With PET-OMAD-S (machine-learned potential), we obtain for CuSn2 (space group Pnma) a unit cell volume of 250.0 Å³ and a number of formula units Z of 4.
With DFT (PBEsol), we obtain for LuOH (space group R-3m) a unit cell volume (hexagonal axes) of 207.6 Å³ and a number of formula units Z of 6.